DFT results

Crystal	Space group	Functional	Result
Sc2SbSe	R-3m, #166	PBEsol	cell volume (hexagonal axes, Z = 3) 263.4 Å³
wurtzite BeSe	P63mc	r2SCAN	unit-cell volume (Z = 2) 69.09 Å³; volume per atom 17.27 Å³
RuOs3	P63/mmc, #194	r2SCAN	conventional cell volume (8 atoms) 111.0 Å³
SrCaHgGe	I-4m2, #119	LDA	unit cell volume (8 atoms) 203.4 Å³